orthorhombic Ga1 Mn2 Pd5 [Pbam, #55]
functional: r2SCAN
energy above the convex hull: 0.0 meV atom⁻¹
atomisation energy per atom: 4.30 eV atom⁻¹
density of states at the Fermi level: 0.23 per eV per atom
unenhanced Sommerfeld coefficient γ: 4.40 mJ/(mol K²)
calculated density: 10.04 g/cc

orthorhombic Ba3 Co2 Sn7 [Cmmm, #65]
functional: r2SCAN
energy above the convex hull: 169 meV atom⁻¹
atomisation energy per atom: 3.55 eV atom⁻¹
density of states at the Fermi level: 0.59 per eV per atom
unenhanced Sommerfeld coefficient γ: 16.7 mJ/(mol K²)
calculated density: 6.73 g/cc
formation enthalpy with spin-orbit coupling: -0.354 eV atom⁻¹

K3Cu2NiBr9 [P-3m1]
functional: r2SCAN+U+rVV10
energy above the convex hull: 56 meV atom⁻¹
density of states at the Fermi level: 0.25 per eV per atom
unenhanced Sommerfeld coefficient γ: 9.0 mJ/(mol K²)
calculated density: 4.30 g/cc

YZrTi [Pmmn]
functional: r2SCAN
energy above the convex hull: 137 meV atom⁻¹
atomisation energy per atom: 4.69 eV atom⁻¹
density of states at the Fermi level: 0.34 per eV per atom
unenhanced Sommerfeld coefficient γ: 2.40 mJ/(mol K²)
calculated density: 5.23 g/cc

trigonal Au3 Ti2 Zn1 [P-3m1, #164]
functional: r2SCAN
energy above the convex hull: 67 meV atom⁻¹
atomisation energy per atom: 3.90 eV atom⁻¹
density of states at the Fermi level: 0.57 per eV per atom
unenhanced Sommerfeld coefficient γ: 7.98 mJ/(mol K²)
calculated density: 12.56 g/cc
formation enthalpy with spin-orbit coupling: -0.407 eV atom⁻¹

tetragonal As1 Ba1 Ni2 Sb1 [P4/nmm, #129]
functional: r2SCAN
energy above the convex hull: 93 meV atom⁻¹
atomisation energy per atom: 3.96 eV atom⁻¹
density of states at the Fermi level: 0.67 per eV per atom
unenhanced Sommerfeld coefficient γ: 7.85 mJ/(mol K²)
calculated density: 7.31 g/cc
formation enthalpy with spin-orbit coupling: -0.613 eV atom⁻¹

tetragonal cerium disilicide (CeSi2) [I4_1/amd, #141]
functional: r2SCAN
energy above the convex hull: 0.0 meV atom⁻¹
atomisation energy per atom: 5.11 eV atom⁻¹
density of states at the Fermi level: 0.71 per eV per atom
unenhanced Sommerfeld coefficient γ: 5.04 mJ/(mol K²)
calculated density: 5.34 g/cc
lab value: Sommerfeld coefficient 87 mJ/(mol K²) (ThSi2 type, polycrystal, extrapolated from above 16 K using LaSi2 lattice curve, excluding low-temperature upturn, heat capacity), density 5.41 g/cm³

orthorhombic Ga1 Ge1 Si1 V9 [Pmm2, #25]
functional: r2SCAN
energy above the convex hull: 19 meV atom⁻¹
atomisation energy per atom: 4.82 eV atom⁻¹
density of states at the Fermi level: 1.13 per eV per atom
unenhanced Sommerfeld coefficient γ: 31.9 mJ/(mol K²)
calculated density: 6.61 g/cc

CeYbAl2O6 [Imm2]
functional: r2SCAN+U
energy above the convex hull: 17 meV atom⁻¹
density of states at the Fermi level: 0.93 per eV per atom
unenhanced Sommerfeld coefficient γ: 21.9 mJ/(mol K²)
calculated density: 7.43 g/cc

hexagonal Mn1 N3 Sr3 [P6_3/m, #176]
functional: r2SCAN
energy above the convex hull: 0.0 meV atom⁻¹
atomisation energy per atom: 4.17 eV atom⁻¹
density of states at the Fermi level: 0.45 per eV per atom
unenhanced Sommerfeld coefficient γ: 7.49 mJ/(mol K²)
calculated density: 4.49 g/cc

monoclinic Co1 Sc4 Sn1 [C2/c, #15]
functional: r2SCAN
energy above the convex hull: 49 meV atom⁻¹
atomisation energy per atom: 4.41 eV atom⁻¹
density of states at the Fermi level: 0.62 per eV per atom
unenhanced Sommerfeld coefficient γ: 8.76 mJ/(mol K²)
calculated density: 4.51 g/cc
formation enthalpy with spin-orbit coupling: -0.392 eV atom⁻¹

CaSc3Rh4 [R-3m]
functional: r2SCAN
energy above the convex hull: 34 meV atom⁻¹
atomisation energy per atom: 5.36 eV atom⁻¹
density of states at the Fermi level: 0.32 per eV per atom
unenhanced Sommerfeld coefficient γ: 6.00 mJ/(mol K²)
calculated density: 7.10 g/cc

bcc palladium (Pd)
functional: r2SCAN
energy above the convex hull: 54 meV atom⁻¹
atomisation energy per atom: 4.05 eV atom⁻¹
density of states at the Fermi level: 1.23 per eV per atom
unenhanced Sommerfeld coefficient γ: 2.91 mJ/(mol K²)
calculated density: 11.75 g/cc
lab value: Pd (Fm-3m): Sommerfeld coefficient 9.42 mJ/(mol K²) (low-temperature calorimetry), density 12.02 g/cm³ (at STP); Pd (fcc, Fm-3m): cohesive energy 376 kJ/mol

CoNi8Cu2 [C2/m]
functional: r2SCAN
energy above the convex hull: 34 meV atom⁻¹
atomisation energy per atom: 4.49 eV atom⁻¹
density of states at the Fermi level: 0.88 per eV per atom
unenhanced Sommerfeld coefficient γ: 22.9 mJ/(mol K²)
calculated density: 9.26 g/cc

orthorhombic Ir1 Sn1 Y3 [Cmcm, #63]
functional: r2SCAN
energy above the convex hull: 101 meV atom⁻¹
atomisation energy per atom: 5.31 eV atom⁻¹
density of states at the Fermi level: 0.81 per eV per atom
unenhanced Sommerfeld coefficient γ: 9.55 mJ/(mol K²)
calculated density: 7.08 g/cc
formation enthalpy with spin-orbit coupling: -0.752 eV atom⁻¹

orthorhombic Ge2 Mn1 Ti1 [Pbam, #55]
functional: r2SCAN
energy above the convex hull: 36 meV atom⁻¹
atomisation energy per atom: 4.32 eV atom⁻¹
density of states at the Fermi level: 0.44 per eV per atom
unenhanced Sommerfeld coefficient γ: 4.16 mJ/(mol K²)
calculated density: 6.95 g/cc

tetragonal Os1 Sc2 Tl1 [P4/mmm, #123]
functional: r2SCAN
energy above the convex hull: 0.0 meV atom⁻¹
atomisation energy per atom: 5.06 eV atom⁻¹
density of states at the Fermi level: 0.31 per eV per atom
unenhanced Sommerfeld coefficient γ: 2.88 mJ/(mol K²)
calculated density: 10.19 g/cc
formation enthalpy with spin-orbit coupling: -0.506 eV atom⁻¹

cubic Al1 Nb6 Te1 [Pm-3, #200]
functional: r2SCAN
energy above the convex hull: 0.0 meV atom⁻¹
atomisation energy per atom: 5.82 eV atom⁻¹
density of states at the Fermi level: 1.27 per eV per atom
unenhanced Sommerfeld coefficient γ: 24.00 mJ/(mol K²)
calculated density: 8.27 g/cc
formation enthalpy with spin-orbit coupling: -0.265 eV atom⁻¹

tetragonal P1 Y1 Zr1 [I4/mmm, #139]
functional: r2SCAN
energy above the convex hull: 73 meV atom⁻¹
atomisation energy per atom: 5.58 eV atom⁻¹
density of states at the Fermi level: 0.68 per eV per atom
unenhanced Sommerfeld coefficient γ: 4.80 mJ/(mol K²)
calculated density: 5.58 g/cc

monoclinic As4 Ba3 Pd4 [C2/m, #12]
functional: r2SCAN
energy above the convex hull: 14 meV atom⁻¹
atomisation energy per atom: 4.05 eV atom⁻¹
density of states at the Fermi level: 0.48 per eV per atom
unenhanced Sommerfeld coefficient γ: 12.4 mJ/(mol K²)
calculated density: 7.26 g/cc

tetragonal Co3 Fe13 [P4/mmm, #123]
functional: r2SCAN
energy above the convex hull: 7 meV atom⁻¹
atomisation energy per atom: 4.77 eV atom⁻¹
density of states at the Fermi level: 0.45 per eV per atom
unenhanced Sommerfeld coefficient γ: 17.0 mJ/(mol K²)
calculated density: 8.15 g/cc

hexagonal Al1 Ni1 Th1 [P-62m, #189]
functional: r2SCAN
energy above the convex hull: 0.0 meV atom⁻¹
atomisation energy per atom: 5.33 eV atom⁻¹
density of states at the Fermi level: 0.37 per eV per atom
unenhanced Sommerfeld coefficient γ: 2.58 mJ/(mol K²)
calculated density: 9.10 g/cc
formation enthalpy with spin-orbit coupling: -0.617 eV atom⁻¹

orthorhombic Hf1 Zn1 [Cmcm, #63]
functional: r2SCAN
energy above the convex hull: 26 meV atom⁻¹
atomisation energy per atom: 4.14 eV atom⁻¹
density of states at the Fermi level: 0.77 per eV per atom
unenhanced Sommerfeld coefficient γ: 3.62 mJ/(mol K²)
calculated density: 11.18 g/cc
formation enthalpy with spin-orbit coupling: -0.220 eV atom⁻¹

orthorhombic Rh5 Sn3 [Pbam, #55]
functional: r2SCAN
energy above the convex hull: 4 meV atom⁻¹
atomisation energy per atom: 5.02 eV atom⁻¹
density of states at the Fermi level: 0.69 per eV per atom
unenhanced Sommerfeld coefficient γ: 13.04 mJ/(mol K²)
calculated density: 11.31 g/cc
formation enthalpy with spin-orbit coupling: -0.393 eV atom⁻¹